Calculated properties

Cd₂ZnTe₂Se [#36] by HSE06 + SOC => undoped Seebeck coefficient (900 K) -641 μV/K